Simulation summary

Hg3Zn4Te7 in P1, Ga substituting for Zn (site 2 of 4), 1 in 8 by PET-MAD-S 1.6 (machine-learned potential) -> energy of substitution 0.4 eV
K5AuO2Te in #123 by BLYP -> hole conductivity effective mass (directional harmonic mean) 2.021 m_e
Sr2LaAg6 in #191 by r²SCAN -> elastic stiffness constant C11 88.6 GPa, elastic stiffness constant C12 58.1 GPa, elastic stiffness constant C13 32.4 GPa, elastic stiffness constant C33 47.0 GPa, elastic stiffness constant C44 18.7 GPa
grossular garnet Ca3Al2Si3O12 by r²SCAN -> calculated minimum direct band gap 5.88 eV
CrCoAs in P-62m by r²SCAN -> Cr-3d N(EF) per eV per Cr atom 0.21, Co-3d N(EF) per eV per Co atom 0.75, As-4s N(EF) per eV per As atom 0.022, As-4p N(EF) per eV per As atom 0.085
hexagonal Zn(0001)/rhombohedral GeSb2Te4(0001) stack by r2SCAN+rVV10 -> shortest distance across the interface 2.90 Å
CaNbRu in #129 by r²SCAN -> CIELAB lightness L* 74, redness (a*) 0.00, CIELAB b* 6, chroma (C*ab) 6
orthorhombic CaTi2O4(021)/tetragonal Ba2SnO4(001) stack, lattice match 2 by r2SCAN+rVV10 -> shortest distance across the interface 1.77 Å, interface dipole Δ 2.51 eV
Sr3AgSn3 in #12 by r²SCAN -> electric field gradient Vzz at Ag 7.10 ×10²¹ V/m², ηQ(Ag) 0.32
Ti6TlSb in #38, NSP calculation by r²SCAN -> formation energy -0.2 eV per atom
FeAuO3 in #12 by r2SCAN+U -> K0 130 GPa
ordered Sn0.25Ge0.75Se2 in #81 by HSE06 -> calculated VBM–CBM gap 2.3 eV
ZrTiPd in #38 by r²SCAN -> ρ_calc 7.52 g/cm^3, energy relative to competing phases 49 meV/atom, E_coh 5.25 eV per atom, electronic DOS g(EF) 1.12 per eV per atom
Rh2Al3 in P-3m1, neutral Al vacancy (6-fold site), 30-atom cell, Al-rich by r2SCAN+SOC (remark: doubtful: it includes the strain energy of another functional's geometry) -> formation energy E_f 3.0 eV
MnFe3B4 in #25, (111) face, outermost layer 2 B, subsurface MnFe by r²SCAN -> work function φ 4.9 eV
LiAgCu4Ga2S8 in #38 by PBEsol+DMFT -> largest local d moment surviving at long times in the paramagnet 0.039 μ_B, highest instantaneous on-site magnetic moment of the d electrons 0.485 μ_B, quasiparticle mass enhancement factor m*/mb 1.026
Ca3TeO6 in #14, Nd substituting for Ca (NdCa), 4e site (0.23, 0.05, 0.74) by HSE06 (remark: 4f levels left out) -> (+/-) level relative to the valence band maximum 4.45 eV, (+/-) level's depth below the conduction band minimum 1.00 eV
cubic CoAl(100)/tetragonal MnAl(001) stack by r2SCAN+rVV10 -> shortest distance across the interface 2.44 Å, contact potential difference Φ(CoAl) − Φ(MnAl) -0.0397 eV
ScZn2Ge2 in #63 by r²SCAN (remark: metallic, and in good metals electrons carry most of the heat) -> B/G ratio 1.50, longitudinal wave velocity 5.11 km/s, vt 3.03 km/s, average speed of sound 3.36 km/s, Debye temperature TD 392 K, κ_min 0.96 W/(m·K)
Cu3(OH)2F4 in P21/c by r²SCAN -> energy above hull (E_hull) 0.0 meV/atom, E_coh 3.78 eV per atom, ρ_calc 4.49 g/cm^3
NaAu3HfTe4 in #215 by r2SCAN+rVV10 shifted to the HSE06 gap -> direct contribution to the absorption coefficient at 589 nm 5.3 per μm, photovoltaic efficiency limit of a 0.5 μm film from direct optical transitions 23.3 %
γ-Co2SiO4 by r2SCAN+U -> average Co vibrational frequency ωav 217 cm-1, average Si vibrational frequency ωav 559 cm-1, average O vibrational frequency ωav 492 cm-1
C22H24N2O6 in #2 by r2SCAN + SOC -> spin splitting ΔEVB 0.00 meV, α (VB spin splitting) 0.00 eV Å, spin-splitting energy ΔE (CB) 0.00 meV, SOC-induced spin-splitting parameter α (conduction band) 0.00 eV Å
SrMn3P2 in #12 by HSE06 -> calculated VBM–CBM gap 0.0 eV
B1 BaSe by GGA-PBE -> static dielectric constant κ 14 [lab value: static permittivity = 10.7]
ScIrGe in Pnma by r2SCAN + SOC (remark: The undoped crystal's own electrons and holes change the coefficient by 10 μV/K or more up to 10²¹ per cm³ at 300 K, up to 10²¹ at 600 K and up to 10²¹ at 900 K, and the second set's often at heavier doping and lower temperature too. Those values, of which some even have their sign reversed, hang on the overlap, and on giving electrons and holes the same relaxation time. HSE06 gives these bands no gap) -> intrinsic conductivity normalised by the relaxation time τ at room temperature 53 ×10¹⁸ per Ω m s, intrinsic conductivity normalised by the relaxation time τ at 600 K 56 ×10¹⁸ per Ω m s, intrinsic conductivity normalised by the relaxation time τ at 900 K 60 ×10¹⁸ per Ω m s
ordered Cd0.5Hg0.5S0.5Te0.5 in #160 by TM (remark: doubtful: it includes the strain energy of another functional's geometry) -> formation energy -0.3 eV per atom
SrNiF6 in R-3 by r2SCAN+U -> shear elastic modulus 10.5 GPa, elastic modulus 28.1 GPa, ν 0.34, ρ_calc 4.03 g/cm^3, bulk modulus B 29.2 GPa, universal anisotropy index A^U 52
Ti3PdC2 in #194 by r²SCAN -> interband contribution to ε2 at 3 eV 16, interband contribution to ε2 at 5 eV 9.6
ordered Mg0.5Cd0.5Te in #156, Mg vacancy (VMg), under the most favorable growth conditions for the defect by r2SCAN+rVV10 with HSE06 band edges -> charge-state +2 formation energy (EF at the VB maximum) 1.59 eV, charge-state -1 formation energy (EF at the VB maximum) 2.50 eV, charge-state -2 formation energy (EF at the VB maximum) 3.55 eV
Mg2(SeO3)F2 in #62 by r²SCAN -> electron Fröhlich parameter αe 5.70, αh 8.02, mean LO phonon frequency ωLO 67 meV
L10 MnPd in #123 by MS-PBEl -> total magnetic moment per atom 0.0 Bohr magnetons per atom